DFT results

Cu₃YTe₃ [R3̄, no. 148] by DFT-r2SCAN => cell volume V (hexagonal axes, Z = 6) 1003 Å³